{"compound": "MgCr4S8", "space_group": "F-43m", "method": "r2SCAN meta-GGA", "calculated energy band gap [eV]": 0.00}
{"compound": "TiGeMoS4", "space_group": "P321", "method": "r²SCAN+rVV10", "calculated energy band gap [eV]": 0.00}
{"compound": "LiAg2PSe4", "space_group": "I-4", "system": "on the lattice of LiAg2SbSe4", "method": "evGW0@r²SCAN", "calculated energy band gap [eV]": 1.97}
{"compound": "ordered Sn0.5Ge0.5Se", "space_group": "No. 6", "system": "under uniaxial strain of +0.75% in the [010] direction", "method": "SCAN", "calculated energy band gap [eV]": 0.88}